PBEsol run on monoclinic K2OsO2F4 in C2/m (remark: doubtful: two programs disagree under PBEsol) finished: cell volume V = 259.2 Å³, number of formula units Z = 2, volume per atom = 14.40 Å³
revPBE+D3 run on CsSnI3 in Pnma (remark: it relaxed far from the starting structure) finished: cell volume V = 930.4 Å³, number of atoms in the cell = 20
PET-OMat-S (machine-learned potential) run on tetragonal ceria in P42/mnm finished: cell volume V = 96.35 Å³, number of formula units Z = 2
BEEF-vdW run on monoclinic V4C2AsP3 in Pm finished: cell volume V (Z = 1) = 120.2 Å³
r2SCAN run on cubic germanium telluride finished: cell volume V (Z = 4) = 213.4 Å³
MACE-MPA-0 (machine-learned potential) run on orthorhombic ScZnRhO4 in Imma finished: cell volume V = 329.6 Å³, number of atoms in the cell = 28, volume per atom = 11.77 Å³
optPBE-vdW run on cubic MgPtCuGa in F-43m finished: cell volume V (16 atoms) = 241.7 Å³, volume per atom = 15.11 Å³
r2SCAN run on tetragonal NaAlTiSe4 in I-4 finished: cell volume V (Z = 2) = 407.9 Å³, volume per atom = 29.14 Å³
r²SCAN+U+rVV10 run on rhombohedral KVBr3 in R-3c finished: cell volume V (hexagonal axes) = 843.6 Å³, number of formula units Z = 6
r2SCAN run on hexagonal CaCuAs in P63/mmc finished: cell volume V (6 atoms) = 118.7 Å³
r2SCAN run on cubic NbIr3 in Pm-3m finished: cell volume V (4 atoms) = 59.28 Å³
LDA run on monoclinic Sn3GeSe4 in Pm finished: cell volume V = 197.8 Å³, number of formula units Z = 1
r2SCAN run on rhombohedral CaZn2SO6 in R-3 finished: cell volume V (hexagonal axes, Z = 3) = 331.5 Å³
HSE06 run on hexagonal Ta3C2P in P63/mmc finished: cell volume V = 149.3 Å³, number of atoms in the cell = 12, volume per atom = 12.44 Å³
r²SCAN+rVV10 run on monoclinic Cs3Ag3C16Cl6 in Pm finished: cell volume V (Z = 1) = 503.7 Å³, volume per atom = 17.99 Å³
SevenNet-l3i5 (machine-learned potential) run on orthorhombic CaPbTi2O5S in Amm2 finished: cell volume V (20 atoms) = 303.1 Å³
r²SCAN+SOC run on cubic Pt4Al3GaGe4 in P-43m finished: cell volume V = 208.6 Å³, number of formula units Z = 1
BEEF-vdW run on pyrochlore yttrium dititanate finished: cell volume V = 1058 Å³, number of atoms in the cell = 88, volume per atom = 12.02 Å³
r2SCAN run on monoclinic NdTiNbO6 in P21/c finished: cell volume V (36 atoms) = 442.4 Å³, volume per atom = 12.29 Å³
SevenNet-0 (machine-learned potential) run on Zn4Te3Se in P-43m finished: cell volume V = 224.7 Å³, number of formula units Z = 1
MACE-MPA-0+D3(BJ) (machine-learned potential) run on tetragonal BaSr2Sc2O6 in I4/mmm finished: cell volume V (22 atoms) = 349.7 Å³, volume per atom = 15.90 Å³
PBE+U run on orthorhombic CuCoGeO4 in Imma finished: cell volume V = 299.3 Å³, number of atoms in the cell = 28, volume per atom = 10.69 Å³
PBEsol run on cubic Sr2CrNbO6 in Fm-3m (remark: not the ground state) finished: cell volume V = 482.1 Å³, number of formula units Z = 4
PBE+D3(BJ) run on tetragonal gallium bismuthide in P4/nmm finished: cell volume V (4 atoms) = 103.7 Å³